First-principles data

AgAlTe2 (P21/c)
functional: hybrid DFT (HSE06)
average distance from Al to its 4 nearest neighbors: 2.635 Å